La₂CuTiS₅ (Cmc2₁, no. 36)
functional: r2SCAN
hydrostatic pressure coefficient of the energy gap: -5.2 meV/GPa
calculated hydrostatic deformation potential of the gap (dE_g/dlnV): 0.41 eV
calculated hydrostatic deformation potential of the lowest direct gap (dE/d ln V): 0.43 eV
logarithmic volume derivative of the magnetic moment: 0.68
inverse volume compressibility: 79.0 GPa

Pm₂O₂(CO₃) (Cmcm, no. 63)
functional: r2SCAN
electron effective mass m_e* along the a direction: 0.76 m0
electron m* (∥ b): 0.80 m0
electron effective mass along [001]: 2.5 m0